Simulation summary

triclinic HgGaCl4 [No. 2] / rev-vdW-DF2 / cell volume (12 atoms): 328.3 Å³
rock-salt titanium(IV) carbide [No. 225] / AM05 / cell volume V: 78.90 Å³ / number of formula units Z: 4 / volume per atom: 9.863 Å³